Calculated properties

[DFT-PBEsol] B2 Ga2 In1 Sb5 (R3m): volume of the conventional unit cell (hexagonal axes, 30 atoms) = 753.4 Å³, volume per atom = 25.11 Å³
[DFT-PBEsol] body-centered cubic molybdenum: volume of the conventional unit cell (2 atoms) = 30.64 Å³
[MACE-MPA-0 (machine-learned potential)] Ca3 O6 V2 (R-3c): volume of the conventional unit cell (hexagonal axes) = 812.5 Å³, number of atoms in the cell = 66
[PET-OMat-S (machine-learned potential)] Ba2LaNbO6 (C2/m): volume of the conventional unit cell (20 atoms) = 333.2 Å³